Computed values

1. huntite CaMg3(CO3)4, chlorine at the oxygen position, 9e site (0.86, 0, 0.5): HSE06 hybrid DFT trap level E_t − E_v (0/+) 4.50 eV, donor ionization energy (0/+) 2.54 eV, acceptor ionization energy (-/0) 4.60 eV, trap depth E_c − E_t (-/0) 2.44 eV
2. hexagonal lanthanum oxide (space group #164), nitrogen-yttrium pair (N_O–Y_La): HSE06 hybrid DFT acceptor ionization energy (-/0) 2.36 eV, trap depth E_c − E_t (-/0) 2.95 eV
3. Ca5Sn2As6 (space group #55), cobalt at the tin position: r²SCAN+rVV10 with HSE06 band edges acceptor ionization energy (-/0) 0.20 eV, trap depth E_c − E_t (-/0) 0.60 eV, trap level E_t − E_v (2-/-) 0.44 eV, trap depth E_c − E_t (2-/-) 0.36 eV
4. pentacene (space group #4), phosphorus at the carbon position, site at 0.4 0.46 0.58, multiplicity 2, Wyckoff letter a: r²SCAN+rVV10 with HSE06 band edges trap level E_t − E_v (0/+) 0.59 eV, donor ionization energy (0/+) 2.38 eV, acceptor ionization energy (-/0) 2.46 eV, trap depth E_c − E_t (-/0) 0.50 eV
5. Ca2Sb2S5 (space group #14), antimony antisite on the sulfur site, 4e site (0.12, 0.19, 0.06): r²SCAN+rVV10 with HSE06 band edges trap level E_t − E_v (+/2+) 0.08 eV, trap depth E_c − E_t (+/2+) 2.06 eV, acceptor ionization energy (-/0) 0.93 eV, trap depth E_c − E_t (-/0) 1.21 eV
6. AlV3O9 (space group #15), silicon at the vanadium position, 4e site (0, 0.49, 0.25): r²SCAN with HSE06 band edges (remark: further charges may be stable) acceptor ionization energy (-/0) 1.77 eV, trap depth E_c − E_t (-/0) 2.12 eV
7. alpha-alumina (space group #167), fluorine-vacancy pair (F_O–Vac_Al): HSE06 hybrid DFT (remark: the host may rearrange around F_O–v_Al(+2); the host may rearrange around F_O–v_Al(+1)) trap level E_t − E_v (+/2+) 0.71 eV, trap depth E_c − E_t (+/2+) 7.39 eV
8. cristobalite-type BAsO4 (space group I-4), Fe on As's site: HSE06 hybrid DFT (remark: further charges may be stable) trap level E_t − E_v (0/+) 1.41 eV, donor ionization energy (0/+) 5.45 eV, acceptor ionization energy (-/0) 2.57 eV, trap depth E_c − E_t (-/0) 4.29 eV, trap level E_t − E_v (2-/-) 3.89 eV, trap depth E_c − E_t (2-/-) 2.97 eV
9. MgZnSe2 (space group Pmn21), Zn on Se's site, site 2a at 0 0.43 0.13: HSE06 hybrid DFT trap level E_t − E_v (+/2+) 1.58 eV, trap depth E_c − E_t (+/2+) 1.43 eV, trap level E_t − E_v (0/+) 1.97 eV, donor ionization energy (0/+) 1.04 eV, acceptor ionization energy (-/0) 2.57 eV, trap depth E_c − E_t (-/0) 0.44 eV
10. SrZn2As2 (space group #164), lithium at the strontium position: HSE06 hybrid DFT acceptor ionization energy (-/0) 0.01 eV, trap depth E_c − E_t (-/0) 1.13 eV
11. Pb2B2O5 (space group P1), Si on B's site, site 1a at 0.2 0.35 0.01: DD-RSH-CAM (remark: further charges may be stable) trap level E_t − E_v (0/+) 4.32 eV, donor ionization energy (0/+) 0.39 eV
12. HP2-silicon disulfide, silicon antisite on the sulfur site, 4e site (0.41, 0.14, 0.58): r²SCAN with HSE06 band edges trap level E_t − E_v (+/2+) 0.91 eV, trap depth E_c − E_t (+/2+) 2.95 eV, trap level E_t − E_v (0/+) 1.29 eV, donor ionization energy (0/+) 2.57 eV, acceptor ionization energy (-/0) 2.73 eV, trap depth E_c − E_t (-/0) 1.13 eV
13. amorphous O0.6667Si0.3333, interstitial iron, site-to-site average: r2SCAN meta-GGA (remark: the same calculation in HSE06 failed its lab check; a learned potential made the glass) trap level E_t − E_v (+/2+) 2.02 eV, trap level E_t − E_v (0/+) 3.83 eV
14. GeSi2O6 (space group C2/c), Sb on Ge's site: HSE06 hybrid DFT trap level E_t − E_v (0/+) 3.47 eV, donor ionization energy (0/+) 3.16 eV, acceptor ionization energy (-/0) 4.19 eV, trap depth E_c − E_t (-/0) 2.44 eV
15. CaAs2O6 (space group #162), oxygen self-interstitial: r²SCAN with HSE06 band edges (remark: further charges may be stable) trap level E_t − E_v (0/+) 1.72 eV, donor ionization energy (0/+) 3.99 eV
16. Rb2K2OI2 (space group #139), interstitial hydrogen: HSE06 hybrid DFT trap level E_t − E_v (0/+) 2.30 eV, donor ionization energy (0/+) 0.14 eV